{"formula": "L12 VIr3(111) on a tetragonal Sr3SiO5(110) substrate", "xc": "r2SCAN+rVV10 with HSE06 band edges", "remark": "this method failed a lab check: a barrier's change between two metals on one substrate", "Ec − EF at the interface [eV]": 3.43, "EF − Ev at the interface [eV]": 2.19}
{"formula": "β-W(100) on a columbite CaNb2O6(010) substrate", "xc": "r2SCAN+rVV10 with HSE06 band edges", "remark": "this method failed a lab check: a barrier's change between two metals on one substrate", "Ec − EF at the interface [eV]": 0.78, "EF − Ev at the interface [eV]": 4.50}
{"formula": "TiN(001) on an Al2O3(100) (β-gallia type) substrate", "xc": "r2SCAN+rVV10 with HSE06 band edges", "Ec − EF at the interface [eV]": 1.43}
{"formula": "CuAu(101) on a litharge-type PbO(001) substrate", "xc": "r2SCAN+rVV10 with HSE06 band edges", "Ec − EF at the interface [eV]": 0.911}